Calculated properties

r2SCAN+rVV10 run on Ti2CrMn2N5 (space group R3m, no. 160) finished: cell volume (hexagonal axes) = 613.2 Å³, number of atoms in the cell = 60
r²SCAN run on CuNaAs2Se4 (space group Fmm2, no. 42) finished: cell volume = 722.2 Å³, number of atoms in the cell = 32
r²SCAN run on GaMgTm (space group P-62m, no. 189) finished: cell volume (9 atoms) = 194.3 Å³
r²SCAN run on Rh3CoNb4 (space group Fmm2, no. 42) finished: cell volume (32 atoms) = 490.7 Å³